Computed values

Ca2Ni3Ge in P63/mmc was studied in DFT (r2SCAN), where its cell volume equals 191.0 Å³ and its number of atoms in the cell equals 12.